First-principles data

Within HSE06 with spin–orbit coupling, BiCu2AlSe4 (I-42m) is found to have an intrinsic σ/τ along the a axis at 300 K of 0.0030 ×10¹⁸ per Ω m s, an intrinsic σ/τ along the a axis at 600 K of 0.30 ×10¹⁸ per Ω m s, an intrinsic σ/τ along the a axis at 900 K of 1.7 ×10¹⁸ per Ω m s, an undoped electrical conductivity over relaxation time along the c axis at 300 K of 0.00073 ×10¹⁸ per Ω m s, an undoped electrical conductivity over relaxation time along the c axis at 600 K of 0.059 ×10¹⁸ per Ω m s and an undoped electrical conductivity over relaxation time along the c axis at 900 K of 0.29 ×10¹⁸ per Ω m s.
Within r2SCAN with spin–orbit coupling, RhSn (P213) (remark: The undoped crystal's own electrons and holes change the coefficient by 10 μV/K or more up to 10²¹ per cm³ at 300 K, up to 10²¹ at 600 K and up to 10²¹ at 900 K, and the second set's often at heavier doping and lower temperature too. Those values hang on the overlap, and on giving electrons and holes the same relaxation time. HSE06 gives these bands no gap) is found to have an undoped electrical conductivity over relaxation time at 300 K of 67 ×10¹⁸ per Ω m s, an undoped electrical conductivity over relaxation time at 600 K of 69 ×10¹⁸ per Ω m s and an undoped electrical conductivity over relaxation time at 900 K of 75 ×10¹⁸ per Ω m s.
Ba$_{2}$GeTe$_{2}$S$_{2}$ (#11) was studied in HSE06 with spin–orbit coupling, where its electrical conductivity per relaxation time σ/τ of the undoped material in its most conductive direction at 900 K equals 0.00080 ×10¹⁸ per Ω m s, its intrinsic conductivity per relaxation time σ/τ at 900 K along the second most conductive axis equals 0.00047 ×10¹⁸ per Ω m s and its electrical conductivity divided by relaxation time (undoped, third-best conducting axis, 900 K) equals 0.00018 ×10¹⁸ per Ω m s.
Ag2GeTe3 (Cmc21) was studied in HSE06 with spin–orbit coupling, where its undoped electrical conductivity over relaxation time at 300 K equals 0.00016 ×10¹⁸ per Ω m s, its undoped electrical conductivity over relaxation time at 600 K equals 0.030 ×10¹⁸ per Ω m s and its undoped electrical conductivity over relaxation time at 900 K equals 0.24 ×10¹⁸ per Ω m s.
Within HSE06 with spin–orbit coupling, PbHfS$_{3}$ (#62) is found to have an intrinsic σ/τ along the a axis at 900 K of 4.9e-05 ×10¹⁸ per Ω m s, an intrinsic b-axis conductivity normalised by the relaxation time τ at 900 K of 5e-05 ×10¹⁸ per Ω m s and an undoped electrical conductivity over relaxation time along the c axis at 900 K of 6.1e-06 ×10¹⁸ per Ω m s.
Within r2SCAN with spin–orbit coupling, hafnium(IV) sulfide (#166) (remark: The undoped crystal's own electrons and holes change the coefficient by 10 μV/K or more up to 10¹⁸ per cm³ at 900 K, and the second set's often at heavier doping and lower temperature too. Those values hang on the gap, and on giving electrons and holes the same relaxation time. r2SCAN usually makes a gap too narrow. HSE06 gives these bands a gap of 1.80 eV) is found to have an intrinsic σ/τ along the a axis at 600 K of 5.6e-05 ×10¹⁸ per Ω m s, an intrinsic σ/τ along the a axis at 900 K of 0.0070 ×10¹⁸ per Ω m s, an undoped electrical conductivity over relaxation time along the c axis at 600 K of 5.4e-05 ×10¹⁸ per Ω m s and an undoped electrical conductivity over relaxation time along the c axis at 900 K of 0.0052 ×10¹⁸ per Ω m s.
Nb$_{3}$TeI$_{7}$ (#156) was studied in r2SCAN with spin–orbit coupling (remark: The undoped crystal's own electrons and holes change the coefficient by 10 μV/K or more up to 10¹⁹ per cm³ at 600 K and up to 10²⁰ at 900 K, and the second set's often at heavier doping and lower temperature too. Those values, of which some even have their sign reversed, hang on the gap, and on giving electrons and holes the same relaxation time. r2SCAN usually makes a gap too narrow. HSE06 gives these bands a gap of 1.08 eV), where its intrinsic σ/τ along the a axis at 300 K equals 2.2e-05 ×10¹⁸ per Ω m s, its intrinsic σ/τ along the a axis at 600 K equals 0.014 ×10¹⁸ per Ω m s, its intrinsic σ/τ along the a axis at 900 K equals 0.14 ×10¹⁸ per Ω m s, its undoped electrical conductivity over relaxation time along the c axis at 300 K equals 4.9e-05 ×10¹⁸ per Ω m s, its undoped electrical conductivity over relaxation time along the c axis at 600 K equals 0.043 ×10¹⁸ per Ω m s and its undoped electrical conductivity over relaxation time along the c axis at 900 K equals 0.47 ×10¹⁸ per Ω m s.
Within r2SCAN with spin–orbit coupling, Ag2PdSnF8 (P-1) (remark: The undoped crystal's own electrons and holes change the coefficient by 10 μV/K or more up to 10¹⁸ per cm³ at 900 K, and the second set's often at heavier doping and lower temperature too. Those values hang on the gap, and on giving electrons and holes the same relaxation time. r2SCAN usually makes a gap too narrow. HSE06 gives these bands a gap of 2.94 eV; The holes are so heavy that they may hop rather than move in bands, which the calculation assumes) is found to have an electrical conductivity per relaxation time σ/τ of the undoped material in its most conductive direction at 600 K of 0.00015 ×10¹⁸ per Ω m s, an electrical conductivity per relaxation time σ/τ of the undoped material in its most conductive direction at 900 K of 0.013 ×10¹⁸ per Ω m s, an intrinsic conductivity per relaxation time σ/τ at 600 K along the second most conductive axis of 8.7e-06 ×10¹⁸ per Ω m s, an intrinsic conductivity per relaxation time σ/τ at 900 K along the second most conductive axis of 0.00072 ×10¹⁸ per Ω m s, an electrical conductivity divided by relaxation time (undoped, third-best conducting axis, 600 K) of 8.3e-06 ×10¹⁸ per Ω m s and an electrical conductivity divided by relaxation time (undoped, third-best conducting axis, 900 K) of 0.00062 ×10¹⁸ per Ω m s.
Within HSE06 with spin–orbit coupling, Y$_{2}$AgP$_{2}$O (#12) is found to have an undoped electrical conductivity over relaxation time at 300 K of 0.0029 ×10¹⁸ per Ω m s, an undoped electrical conductivity over relaxation time at 600 K of 0.25 ×10¹⁸ per Ω m s and an undoped electrical conductivity over relaxation time at 900 K of 1.4 ×10¹⁸ per Ω m s.
Ag$_{2}$CdGeTe$_{3}$Se (#8) was studied in r2SCAN with spin–orbit coupling (remark: The undoped crystal's own electrons and holes change the coefficient by 10 μV/K or more up to 10¹⁸ per cm³ at 300 K, up to 10¹⁹ at 600 K and up to 10²⁰ at 900 K, and the second set's often at heavier doping and lower temperature too. Those values, of which some even have their sign reversed, hang on the gap, and on giving electrons and holes the same relaxation time. r2SCAN usually makes a gap too narrow. HSE06 gives these bands a gap of 0.50 eV), where its electrical conductivity divided by relaxation time (undoped, third-best conducting axis, 300 K) equals 0.036 ×10¹⁸ per Ω m s, its electrical conductivity divided by relaxation time (undoped, third-best conducting axis, 600 K) equals 0.43 ×10¹⁸ per Ω m s and its electrical conductivity divided by relaxation time (undoped, third-best conducting axis, 900 K) equals 1.4 ×10¹⁸ per Ω m s.
Within HSE06 with spin–orbit coupling, NaSb (#14) is found to have an undoped electrical conductivity over relaxation time at 600 K of 0.0014 ×10¹⁸ per Ω m s and an undoped electrical conductivity over relaxation time at 900 K of 0.043 ×10¹⁸ per Ω m s.
Cu2GaBSe4 (I-4) was studied in r2SCAN with spin–orbit coupling, where its intrinsic σ/τ along the a axis at 900 K equals 0.0026 ×10¹⁸ per Ω m s and its undoped electrical conductivity over relaxation time along the c axis at 900 K equals 0.0026 ×10¹⁸ per Ω m s.